DFT results

wurtzite cadmium selenide by LDA => unit cell volume (Z = 2) 110.2 Å³
PdNiSb4 in P4/mmm by r2SCAN => unit cell volume (Z = 1) 136.4 Å³